Formula  Symmetry  System  Theory  Remark  Result
SnZnNaSb  No. 19  -  r²SCAN  -  total magnetic moment per atom 0.0 μ_B/atom
Ga2CuCo  No. 123  -  r²SCAN  -  ħω_p (intraband, unscreened) 5.44 eV; smallest principal value of unscreened ħω_p 3.42 eV; energy of the lowest-lying plasmon 16.37 eV; fraction of incident sunlight absorbed by an opaque specimen 41 %; T_vis of a 10 nm film 25 %; hyperbolic window width 0.00 eV
P42/mnm NiF2 (110) on a Fm-3m KH (100) substrate  -  -  r²SCAN+rVV10  -  W_sep 0.907 J/m²; shortest interatomic distance across the interface 1.64 Å; interfacial dipole shift 2.92 eV
GaZr3C  No. 221  -  r²SCAN  -  mass per unit volume 6.48 g/cc; energy relative to the most stable decomposition products 160 meV/atom; energy of cohesion 6.13 eV atom⁻¹; electronic density of states at the Fermi level N(EF) 0.42 per eV per atom
V2ZnN  R-3m  neutral V-on-Zn antisite, 28-atom cell, from the pure elements  r²SCAN+D3(BJ)  -  ΔEf -0.2 eV
Ga2MgBa2P4  No. 12  Ba on the Mg site (Ba_Mg), growth conditions giving the lowest defect formation energy  r²SCAN with HSE06 band edges  further charges may be stable  formation energy (EF = Eg/2) 0.87 eV
AlPrH6  No. 166  valence-band holes  HSE06  -  maximum PF/τ at 300 K with a Seebeck coefficient of at least 100 μV/K in magnitude 18 ×10¹⁰ W/(m K² s)
CsK2HoP2O8  No. 164  n-type carriers  HSE06  -  peak thermoelectric power factor per relaxation time at 300 K 2.9 ×10¹⁰ W/(m K² s); peak thermoelectric power factor per relaxation time at 600 K 9.9 ×10¹⁰ W/(m K² s); peak thermoelectric power factor per relaxation time at 900 K 19 ×10¹⁰ W/(m K² s)
orthorhombic TlBr  -  valence-band holes  HSE06 with spin–orbit coupling  -  thermopower S with 1e+18 carriers/cm³ at 600 K 549 μV/K; thermopower S with 1e+19 carriers/cm³ at 600 K 352 μV/K; thermopower S with 1e+20 carriers/cm³ at 600 K 174 μV/K; thermopower S with 1e+21 carriers/cm³ at 600 K 77 μV/K
AlAgCs2As2  No. 72  -  HSE06  -  computed Eg (direct) 1.65 eV; computed Eg (with SOC) 1.58 eV
CoMn5  No. 12  -  r²SCAN  -  ρλ along the worst axis 42.2 ×10⁻¹⁶ Ω m²
Fm-3m SrF2 (111) on a P41212 SiO2 (001) substrate  -  -  r²SCAN+rVV10  -  shortest interatomic distance across the interface 1.62 Å; interfacial dipole shift -2.62 eV
LiAs  P21/c  -  r²SCAN shifted to the HSE06 gap  -  computed absorption onset relative to the band gap 0.49 eV; absorption threshold for vertical transitions at α = 10 μm⁻¹ 1.77 eV; direct-transition absorption coefficient α(589 nm) 25 per μm; ideal solar cell efficiency η (thickness L = 0.5 μm, direct absorption) 19.7 %
Nd4Sr12O15  No. 229  -  r²SCAN, from the optical spectrum  -  Drude plasma frequency 3.62 eV
Zn2SSe  P63mc  -  r²SCAN  -  average volume per atom 21 Å³ per atom
ordered HgSe0.125Te0.875  No. 115  at the lattice parameters of Cd8SeTe7  r²SCAN  -  mean nearest-neighbour distance 2.790 Å; average distance from the Hg site to its 4 nearest neighbors 2.817 Å
GaInS2Se  No. 8  -  GGA-PBEsol  without LO-TO splitting  maximum zone-center phonon frequency (no LO-TO splitting) 328 cm-1
GaZnHfMg  No. 47  under biaxial strain of +2.25% in the (010) plane  AM05  -  average volume per atom 18 Å³ per atom
V2TaTe6  No. 12  -  r²SCAN+rVV10  -  μ0M 0.17 T; P(EF) 26 %
BiIr2O7  P2/c  -  r²SCAN+rVV10  -  computed energy band gap 0.0 eV
Ra4TeI5  No. 71  -  r²SCAN+rVV10  -  average volume per atom 50 Å³ per atom
CeNa3I4Br2  No. 5  -  HSE06  -  computed energy band gap 4.3 eV
14H-SiC  -  -  r²SCAN  -  maximum squared thickness-shear coupling factor 0.0 %; highest e31,f under substrate clamping 0.02 C/m2; energy harvesting figure of merit in the optimum orientation 0 GPa
Zn5Ti2Si  No. 55  (1 0 0) face, film thickness 5.5 Å  GGA-PBEsol  -  E_surf 2.0 J/m²